First-principles data

Task: estimate the DFT (LDA) result for Cr2OSBr2 [Pmm2].
Answer: cell volume V (6 atoms) 114.3 Å³ and volume per atom 19.05 Å³